Simulation summary

When Na2MnNpSe4 (P2/m) is calculated with r²SCAN, the mean energy of the filled selenium 4p states measured from the valence band edge is -2.35 eV.

We ran r²SCAN+rVV10 on K2SrInCl5 (Cmc21) and found that its mean energy of the filled chlorine 3p states measured from the valence band edge is -2.45 eV.

We ran r²SCAN+rVV10 on TlHI2 (P21/c) and found that its mean energy of the filled iodine 5p states measured from the valence band edge is -1.63 eV.

When K2LiPaS4 (P2/m) is calculated with r²SCAN+rVV10, the mean energy of the filled sulfur 3p states measured from the valence band edge is -1.41 eV.

We ran r²SCAN+rVV10 on Cs3Ca2USe6 (C2/m) and found that its mean energy of the filled selenium 4p states measured from the valence band edge is -1.32 eV.

When CsEr2Cu3S5 (Cmcm) is calculated with r²SCAN, the mean energy of the filled sulfur 3p states measured from the valence band edge is -3.43 eV.

When CsCeAgS3 (Cmcm) is calculated with r²SCAN+rVV10, the mean energy of the filled cerium 4f states measured from the valence band edge is -0.76 eV, the occupation n_3p per S atom is 4.7 and the mean energy of the filled sulfur 3p states measured from the valence band edge is -1.84 eV.

We ran r²SCAN+rVV10 on BaThS3 (Pnma) and found that its mean energy of the filled sulfur 3p states measured from the valence band edge is -1.61 eV.

We ran r²SCAN+rVV10 on IrSbS4 (C2/m) and found that its mean energy of the filled sulfur 3p states measured from the valence band edge is -3.25 eV.

We ran r²SCAN+rVV10 on Ba3SnP3 (P21/c) and found that its mean energy of the filled phosphorus 3p states measured from the valence band edge is -1.78 eV.

We ran r²SCAN+rVV10 on Bi2Hg3S2Cl8 (C2/m) and found that its mean energy of the filled sulfur 3p states measured from the valence band edge is -2.10 eV, its occupation n_3p per Cl atom is 5.5 and its mean energy of the filled chlorine 3p states measured from the valence band edge is -1.62 eV.

When Cu2SnS2 (Pm) is calculated with r²SCAN, the mean energy of the filled sulfur 3p states measured from the valence band edge is -4.16 eV.